Cl2 Hg1 S2 Sb2 in C2/m was studied in PBEsol, where its volume of the unit cell equals 369.1 Å³ and its number of atoms in the cell equals 14.
Within PBEsol+D3, CdGa2S4 in Fd-3m is found to have a unit cell volume (56 atoms) of 1092 Å³.
ordered RbTa$_{0.5}$Nb$_{0.5}$O$_{3}$ in Fm$\bar{3}$m was studied in PBE, where its cell volume (40 atoms) equals 539.1 Å³ and its volume per atom equals 13.48 Å³.
ordered Sr$_{0.5}$Ca$_{0.5}$ZrN$_{2}$ in P4mm was studied in r²SCAN0, where its cell volume (8 atoms) equals 130.9 Å³ and its volume per atom equals 16.37 Å³.